Computed values

The Ga–N complex (Ga_{Sn}–N_{O}) in alpha-stannous oxide in P4/nmm, No. 129 was studied in HSE06, where its binding energy for Ga_{Sn}^• + N_{O}′ → (Ga_{Sn}-N_{O})^× (positive = bound) equals 0.49 eV and its binding energy for Ga_{Sn}′ + N_{O}′ → (Ga_{Sn}-N_{O})′′ (positive = bound) equals -0.30 eV.
LaCuAl in C2/m, No. 12 was studied in r2SCAN, where its La 5d PDOS at EF (states/eV/La atom) equals 1.04, its La 4f PDOS at EF (states/eV/La atom) equals 0.12, its Cu 3d PDOS at EF (states/eV/Cu atom) equals 0.087 and its Al 3p PDOS at EF (states/eV/Al atom) equals 0.45.
BaGaSi in Pmmm, No. 47 was studied in PBEsol, where its electronic density of states near the Fermi level (within about 0.2 eV) equals 0.499 states/eV per atom, its directionally averaged bare plasma frequency equals 3.164 eV and its orientation-averaged ρλ product equals 23.26 10⁻¹⁶ Ω m².
Zr2SiSb3 in P-4m2 was studied in r2SCAN, where its number of 4d electrons per zirconium atom in filled states equals 3.2, its occupied Zr 4d band centre relative to EF equals -2.33 eV, its number of 3p electrons per silicon atom in filled states equals 2.8, its occupied Si 3p band centre relative to EF equals -3.54 eV, its number of 5s electrons per antimony atom in filled states equals 1.6 and its occupied Sb 5s band centre relative to EF equals -9.62 eV.
A neutral Se vacancy (site 2 of 6) in Mg3Cd5Se8 in Pm (32-atom cell) was studied in r2SCAN, where its average outward displacement of the defect's nearest neighbors equals -0.327 Å and its maximum host-atom displacement Δr_max equals 0.653 Å.
Mg5PtAu2 in Pbam, No. 55 was studied in r2SCAN, where its ε″ (interband, 0.5 eV) equals 97, its ε″ (interband, 0.75 eV) equals 79, its ε″ (interband, 1 eV) equals 50, its ε″ (interband, 1.25 eV) equals 33, its ε″ (interband, 1.5 eV) equals 21 and its ε″ (interband, 2 eV) equals 12.
the face-centered cubic Pd(110)/tetragonal SnO2(110) interface was studied in r²SCAN+rVV10 (remark: this method failed a lab check: work of separation), where its work of interfacial separation equals 1.66 J/m2.
Within r2SCAN, Y2CoIrAl in Imm2, No. 44 is found to have an ε″ (interband, 3 eV) of 13 and an ε″ (interband, 5 eV) of 6.7.
Within r2SCAN, a randomly substituted solid solution of MnCo0.75Ni0.25Si in Pnma, No. 62 is found to have an average cobalt–silicon nearest-neighbour (NN) separation of 2.25 Å and an average nickel–silicon nearest-neighbour (NN) separation of 2.27 Å.
Tl2AgF8 in C2/m, No. 12 was studied in r2SCAN, where its separation of the two highest valence bands in the VBM spin channel equals 0.11 eV.
Within r²SCAN+rVV10, Be(0001) on Ti-ended PbTiO3(100) (tetragonal perovskite structure) is found to have a film–substrate separation of 2.16 Å.
Cu2CdSiTe2S2 in Fmm2, No. 42 was studied in HSE06+SOC, where its intrinsic conductivity normalised by the relaxation time τ at 600 K equals 7.6e-05 ×10¹⁸ per Ω m s and its intrinsic conductivity normalised by the relaxation time τ at 900 K equals 0.0065 ×10¹⁸ per Ω m s.